Sn2O3 (space group C2/m)
functional: r2SCAN+rVV10
remark: without LO-TO splitting
highest-frequency Γ mode without LO–TO splitting: 686 cm-1

WRu3 (space group P-6m2, #187)
functional: r2SCAN meta-GGA
dν/dP of the highest-wavenumber mode: 1.7 cm-1/GPa
Grüneisen parameter γi of the highest-wavenumber mode: 2.58
minimum mode Grüneisen parameter for frequencies at or above 50 cm-1: 1.62
bulk modulus: 326 GPa

LaIrAs (space group P6_3/mmc, #194)
functional: r2SCAN meta-GGA
V/N: 22.2 A^3/atom

Bi4Ta2O11 (space group P-1, #2), V_Ta, on the 2i (0.41, 0.2, 0.69) site
functional: r2SCAN with HSE06 band edges
ZPL energy for electron capture by the -1 charge state: 2.55 eV
lattice reorganization energy λ (e⁻ capture, initial q = -1): 1.46 eV
mean phonon energy of the q → q − 1 electron-capture transition with q = -1: 98 meV
classical activation energy for non-radiative electron capture by a centre of charge -1: 0.20 eV
luminescence band maximum for radiative capture of an electron by the defect with charge -1: 1.09 eV
full width at half maximum of the emission band at 300 K for electron capture at charge -1: 0.91 eV